Calculated properties

crystal  space group  functional  result
Cr4USe8  R-3m  r²SCAN  shortest Cr–Se bond length 2.53 Å; shortest U–Se bond length 2.81 Å
Na6ZnO4  P6_3mc  r²SCAN  shortest Zn–O bond length 1.97 Å; shortest Na–O bond length 2.31 Å
Li2Ge3I8  C2/m  r2SCAN+rVV10  shortest Li–I bond length 2.85 Å; shortest Ge–I bond length 2.92 Å
MgCoGa  Imma  r²SCAN  d_NN(Co–Co) 2.48 Å; shortest Co–Ga bond length 2.48 Å; shortest Mg–Co bond length 2.82 Å